AISe in R-3m by GGA-PBE → unit cell volume (hexagonal axes) 276.6 Å³, number of formula units Z 3